{"compound": "ScMoN2", "space_group": "R-3m", "method": "r²SCAN", "colour CIELAB (L*)": 74, "colour CIELAB (a*)": 6, "colour CIELAB (b*)": 2, "colour CIELAB (C*)": 7}
{"compound": "WNiP₂", "space_group": "P6₃/mmc", "method": "r²SCAN", "formation energy [eV per atom]": -0.51}
{"compound": "NiCr(PO₄)₂", "space_group": "P1", "method": "r2SCAN+U", "electron mass (at 9° from a) [m_e]": 9.4, "electron mass (at 14° from [01−1]) [m_e]": 20, "electron mass (at 14° from [1−1−1]) [m_e]": 28}
{"compound": "Zr₈C₅", "space_group": "P4₃32", "method": "r²SCAN", "bulk modulus [GPa]": 152}
{"compound": "MgMnO₄", "space_group": "C222₁", "method": "HSE", "theoretical band gap [eV]": 1.43}
{"compound": "4H-SiC–a-Ga₀.₉Lu₀.₁O₁.₅ interface", "method": "r2SCAN with hybrid band edges", "remark": "a learned potential made the glass", "hole barrier [eV]": 2.447}
{"compound": "ScZrV₂As₂", "space_group": "I4mm", "method": "r²SCAN", "lowest optical phonon at the zone centre (negative if imaginary) [cm⁻¹]": 136.2}
{"compound": "Dy₆Mn₂₃", "space_group": "Fm3̄m", "method": "PBEsol+DMFT at 600 K with a fixed double counting", "remark": "4f levels left out; 4f moments left out", "magnetic ions' share of the states at the poorer edge of the gap by DMFT, taken as 0 if there is no gap or a wide band sets it [%]": 0.00, "mean lasting moment of the Mn atoms by DMFT [μB]": 3.16}
{"compound": "SnSi₂O₆", "space_group": "C2/c", "system": "CB electrons", "method": "r2SCAN+SOC", "highest power factor over relaxation time (300 K) [×10¹⁰ W/(m K² s)]": 2.9, "highest power factor over relaxation time (600 K) [×10¹⁰ W/(m K² s)]": 7.9, "highest power factor over relaxation time (900 K) [×10¹⁰ W/(m K² s)]": 14}
{"compound": "BaMgSi", "space_group": "Pnma", "system": "(001) surface, ending in Ba over Si", "method": "r²SCAN", "outer atoms move out from slab middle (Ba) [Å]": 0.50}
{"compound": "GaN(110) (F4̄3m) grown on InAs(110) (F4̄3m), fit 3", "method": "r2SCAN+rVV10 with HSE06 band edges", "valence offset (film less substrate) [eV]": -1.15, "conduction offset (film less substrate) [eV]": 1.56}
{"compound": "ordered LaCo₂Ga₀.₅Al₀.₅", "space_group": "P3̄m1", "method": "r²SCAN", "interband ε2 (3 eV)": 12, "interband ε2 (5 eV)": 6.3}
{"compound": "ZnSe0.875Te0.125/Al0.4375Ga0.5625As on Al0.875Ga0.125As(110)", "method": "HSE06+SOC", "hole barrier from the first layer into the second [eV]": -0.492, "theoretical first layer's gap [eV]": 2.078, "theoretical second layer's gap [eV]": 1.891}
{"compound": "CsCuZrBr6", "space_group": "C2", "method": "r2SCAN+SOC", "valence spin splitting [meV]": 2, "conduction spin splitting [meV]": 6, "conduction spin splitting coefficient α [eV Å]": 0.05}
{"compound": "crystalline Mo₃W gate on a-Al₂O₃, with 4.5 interfacial O atoms per nm²", "method": "r2SCAN with HSE06 band edges", "remark": "a learned potential made the glass; doubtful", "hole barrier [eV]": 3.687}
{"compound": "Bi2OS2", "space_group": "P4/nmm", "system": "O vacancy, in the growth that favours it most", "method": "r2SCAN+rVV10 with HSE06 band edges", "remark": "further charges may be stable", "formation energy with Fermi level at valence band top (charge +2) [eV]": -1.29, "formation energy with Fermi level at valence band top (charge +1) [eV]": -0.02, "formation energy with Fermi level at valence band top (charge 0) [eV]": 1.26}